First-principles data

AsOScSr (Pmc2_1)
functional: DFT (r2SCAN)
remark: has imaginary modes
lowest phonon frequency ω_min (imaginary shown as negative): -16 cm-1
phonon cutoff frequency: 611 cm-1
ωLO,max at Γ: 610 cm-1

CCsTe2V2 (P4/mmm), double counting: fixed, bands: pbesol, kelvin: 600
functional: PBEsol+DMFT at 600 K with a fixed double counting
magnetic-ion contribution to the states at the poorer edge of the DMFT gap (0 if there is no gap or a wide band sets it): 0.00 %

Sr2YFeO6 (P21/c)
functional: r2SCAN+U
net spin moment: 0.00 μB per atom

Ce2Re3Si5 (P4/mnc)
functional: DFT (r2SCAN)
DOS(EF): 0.72 per eV per atom